First-principles data

formula, space group, method, remark, net magnetization [μB/atom]
VPt2S6, P-3m1, PBEsol+SOC, -, 0.1
Bi₂F₄O, "P1̄, no. 2", r2SCAN+rVV10, -, 0.0
spodiosite-type Ca₂ClCrO₄, -, r2SCAN+U, -, 0.1
Al₂NiPt₅, "Pbam, no. 55", r²SCAN, -, 0.2
CoAlO3, P63/mmc, r²SCAN, -, 0.0
Rb2NbI4Br2, C2/m, r2SCAN+rVV10, -, 0.0
MnPS₃, "C2/m, no. 12", HSEsol, in its own antiferromagnetic order, 0.0
Co₂Fe₃Ir₄, "C2/m, no. 12", r²SCAN, -, 0.0
Pd₂PtRh, "P6₃/mmc, no. 194", r²SCAN, -, 0.0
AlBaO₄Pr, "Fmm2, no. 42", r²SCAN, doubtful: the cell isn't fully relaxed, 0.3
Be₂CaN₂, "I4/mcm, no. 140", r²SCAN, -, 0.0
AcCuTeO6, P312, r²SCAN, -, 0.2
Co₃Fe₄NiPt₄, "Imm2, no. 44", GGA-PBEsol, -, 1.5
CaIr2, P63/mmc, r²SCAN, -, 0.0
BaLa₄Mn₅O₁₅, "C2/m, no. 12", r2SCAN+U, -, 0.8
CuS₄TaV, "Imma, no. 74", r²SCAN, -, 0.0